{"compound": "(010)-oriented Mn₃Ga₂Al surface", "space_group": "Cmmm", "system": "film 11.4 angstroms in thickness", "method": "DFT-HSE06", "net magnetization [Bohr magnetons per atom]": 1.86}
{"compound": "MgPtZn", "space_group": "Amm2", "method": "DFT-PBEsol", "lowest optical-branch frequency at the BZ center (negative for an imaginary mode) [1/cm]": 64.16, "λep": 0.258, "electronic MFP λe (T = 300 K) [nm]": 16.84}
{"compound": "SrCoIn₄", "space_group": "Pmma", "method": "DFT-r2SCAN", "Sr 4d projected DOS at the Fermi level (states/eV per Sr atom)": 0.22, "Co 3d projected DOS at the Fermi level (states/eV per Co atom)": 0.57, "In 5s projected DOS at the Fermi level (states/eV per In atom)": 0.027, "In 5p projected DOS at the Fermi level (states/eV per In atom)": 0.19}
{"compound": "TaNbC₂", "space_group": "R-3m", "method": "DFT-r2SCAN", "ρλ figure of merit along the worst transport axis [×10⁻¹⁶ Ω m²]": 9.01}
{"compound": "TaSnSe₂", "space_group": "P6₃/mmc", "method": "HISS", "volume per atom [Å3/atom]": 23.1}
{"compound": "CoGaCr₄S₈", "space_group": "F-43m", "method": "r2SCAN and PBEsol+U", "largest longitudinal piezoelectric stress constant [C/m²]": 0.24, "longitudinal piezoelectric d constant maximised over direction [pC/N]": 2.3, "largest shear piezoelectric strain coefficient [pC/N]": 4.0, "hydrostatic piezoelectric strain coefficient (magnitude) [pC/N]": 0.0, "maximum longitudinal piezoelectric voltage coefficient [mV m/N]": 16.8, "maximum thickness-mode electromechanical coupling coefficient k_t² [%]": 0.3}
{"compound": "Pd₉AuZn₂", "space_group": "P4/mmm", "method": "DFT-r2SCAN", "ρλ figure of merit along the worst transport axis [×10⁻¹⁶ Ω m²]": 11.5}
{"compound": "In4TeSe2S", "space_group": "Pm", "system": "Pb substituting for In (site 4 of 8), 1 in 16", "method": "r2SCAN+D3(BJ)", "remark": "doubtful: the moment doesn't fit the electron count, so bands are partly filled on this k-mesh", "total magnetization of the cell [Bohr magnetons]": 0.778, "largest local magnetic moment (spin contribution) [Bohr magnetons]": 0.102}